Calculated properties

rhombohedral BF7S in R3, #146
functional: optB86b-vdW
net magnetic moment: 0.00 μB per formula unit

YFeB in P4/nmm
functional: PBEsol
magnetic moment: 0.75 μB/formula unit

orthorhombic Fe2In2SbTe3 in Imm2, #44
functional: r2SCAN
remark: another spin order may be lower
magnetic moment: 6.37 μB/formula unit

rhombohedral CuF6Gd in R-3m, #166
functional: r2SCAN0
remark: another spin order may be lower
magnetic moment: 9.00 μB/formula unit

monoclinic Ca3O12SrTi4 in Pm, #6
functional: HSE06
total spin moment: 0.00 μB/formula unit

tetragonal As3MnNi4Y2 in P-4m2, #115
functional: LDA
remark: another spin order may be lower
net moment per formula unit: 3.35 μB

tetragonal MnMoOsZr in I-4m2, #119
functional: LDA
total magnetic moment: 0.00 μB per formula unit

1T-Gd2CCl2 in P-3m1
functional: LDA
remark: other calculations of this phase find no net moment
total spin moment: 14.0 μB/formula unit

rhombohedral Nb3OsW in R-3m, #166
functional: r2SCAN
net moment m per formula unit: 0.00 μB

monoclinic Na2O4SnZn in Pc, #7
functional: r2SCAN+rVV10
total spin moment per formula unit: 0.00 μB

tetragonal H4Li4Rh in I4/m, #87
functional: r2SCAN
total magnetization: 0.00 μB per formula unit

trigonal BaOTeZn in P3m1, #156
functional: HSE06
magnetic moment per formula unit: 0.00 μB

rhombohedral Hf3Pd4 in R-3, #148
functional: r2SCAN
total spin moment: 0.00 μB/formula unit

CuZn2GaS4 in I-4
functional: HSE06
magnetic moment: 0.00 μB/formula unit

monoclinic MgMnOS in Cm, #8
functional: PBEsol
total magnetic moment per formula unit: 0.00 μB

orthorhombic Lu2O6S7Th2Zn6 in Amm2, #38
functional: r2SCAN
total spin moment: 0.00 μB per formula unit

cubic FeGa4 in I-43d, #220
functional: r2SCAN
net moment m per formula unit: 1.96 μB

monoclinic CoMn2Na2S6 in C2/m, #12
functional: r2SCAN
net moment per formula unit: 7.00 μB

BeIn2Cl4 in P21
functional: PBE
total magnetization: 0.00 μB per formula unit

hexagonal Li2Sb in P-62m, #189
functional: PBEsol
total spin moment: 0.00 μB per formula unit

SbPO4 in P21/m
functional: r2SCAN+U
magnetic moment: 0.00 μB per formula unit

Ca2TlPb5 in Pbam
functional: r2SCAN+rVV10
total spin moment: 0.00 μB per formula unit

tetragonal Nb5Sn2Ta in P-4m2, #115
functional: r2SCAN
magnetic moment: 0.00 μB per formula unit

Ba2Mn3As2O2 in I-4m2
functional: HSE06
remark: another spin order may be lower
net moment: 4.91 μB/formula unit